Computed values

Formula, Symmetry, Theory, Result
BeCN2, I-43m, DFT (PBE), volume of the unit cell 553.6 Å³; number of atoms in the cell 32
ordered Al0.75Ga0.25Sb, P-43m, PET-OMAD-S (machine-learned potential), volume of the unit cell 232.0 Å³; number of atoms in the cell 8; volume per atom 29.00 Å³
Ru3ZrGe2Si2, Pm, SG4, volume of the unit cell (Z = 1) 116.4 Å³
Ni2Li3Ge3, Pn-3m, DFT (PBE), volume of the unit cell (Z = 2) 206.1 Å³